| formula | space group | theory | result |
|---|---|---|---|
| LaIrPdSn₂ | P4/nmm, #129 | r²SCAN | product of resistivity and electron mean free path along the least favourable axis 33.4 ×10⁻¹⁶ Ω m² |
| SrPd2AuGe | P4/nmm | r²SCAN | product of resistivity and electron mean free path along the least favourable axis 23.0 ×10⁻¹⁶ Ω m² |
| Hf2Ti4C3P3 | C2/c | r²SCAN | product of resistivity and electron mean free path along the least favourable axis 34.8 ×10⁻¹⁶ Ω m² |
| Mg₂CuAu₄In | R-3m, #166 | r²SCAN | product of resistivity and electron mean free path along the least favourable axis 11.9 ×10⁻¹⁶ Ω m² |
| Co₂Ni₅Pt₂ | C2/m, #12 | r²SCAN | product of resistivity and electron mean free path along the least favourable axis 10.3 ×10⁻¹⁶ Ω m²; spin polarisation of the current 50 % |
| Sr₂PdPtN | P4/mmm, #123 | r²SCAN | product of resistivity and electron mean free path along the least favourable axis 96.5 ×10⁻¹⁶ Ω m² |
| CrNi₁₄Si | P4/mmm, #123 | r²SCAN | product of resistivity and electron mean free path along the least favourable axis 14.3 ×10⁻¹⁶ Ω m²; spin polarisation of the current 19 % |
| CuSn₃As₄ | Pmn2₁, #31 | r2SCAN+rVV10 | product of resistivity and electron mean free path along the least favourable axis 99.6 ×10⁻¹⁶ Ω m² |
| LaMg₂P₂ | P-3m1, #164 | r²SCAN | product of resistivity and electron mean free path along the least favourable axis 511 ×10⁻¹⁶ Ω m² |
| Hg₂Cd | I4/mmm, #139 | r²SCAN | product of resistivity and electron mean free path along the least favourable axis 12.9 ×10⁻¹⁶ Ω m² |
| Y₂Rh₅InGa₂ | P4/mbm, #127 | r²SCAN | product of resistivity and electron mean free path along the least favourable axis 29.5 ×10⁻¹⁶ Ω m² |
| La₂FeIr₃As₄ | P-4m2, #115 | r²SCAN | product of resistivity and electron mean free path along the least favourable axis 38.0 ×10⁻¹⁶ Ω m² |
| BaSrZn₄ | Immm, #71 | r²SCAN | product of resistivity and electron mean free path along the least favourable axis 21.4 ×10⁻¹⁶ Ω m² |
| Sc₃Mg₃PtAu₂ | P-62m, #189 | r²SCAN | product of resistivity and electron mean free path along the least favourable axis 27.7 ×10⁻¹⁶ Ω m² |
| Ti5S4 | I4/m | r²SCAN | product of resistivity and electron mean free path along the least favourable axis 21.1 ×10⁻¹⁶ Ω m² |
| Co₂Te₃Se | C2/m, #12 | r2SCAN+rVV10 | product of resistivity and electron mean free path along the least favourable axis 35.9 ×10⁻¹⁶ Ω m² |
| Y₄SnSb₂ | I-42d, #122 | r2SCAN+rVV10 | product of resistivity and electron mean free path along the least favourable axis 46.4 ×10⁻¹⁶ Ω m²; spin polarisation of the current 97 % |
| AuSn2Te | R-3m | r2SCAN+rVV10 | product of resistivity and electron mean free path along the least favourable axis 11.2 ×10⁻¹⁶ Ω m² |
| YAu₆In | C2/m, #12 | r²SCAN | product of resistivity and electron mean free path along the least favourable axis 20.6 ×10⁻¹⁶ Ω m² |
| Sr2Bi4Sb | Fmmm | r2SCAN+rVV10 | product of resistivity and electron mean free path along the least favourable axis 20.6 ×10⁻¹⁶ Ω m² |
| CaMg₄Pd | Pmma, #51 | r²SCAN | product of resistivity and electron mean free path along the least favourable axis 17.4 ×10⁻¹⁶ Ω m² |
| SrPtIn | P2₁/m, #11 | r²SCAN | product of resistivity and electron mean free path along the least favourable axis 36.6 ×10⁻¹⁶ Ω m² |
| Na₃Cd₂PtO₆ | C2/m, #12 | r²SCAN | product of resistivity and electron mean free path along the least favourable axis 77.9 ×10⁻¹⁶ Ω m²; spin polarisation of the current -100 % |
| YMg₇Zn₅ | Imm2, #44 | r²SCAN | product of resistivity and electron mean free path along the least favourable axis 24.1 ×10⁻¹⁶ Ω m² |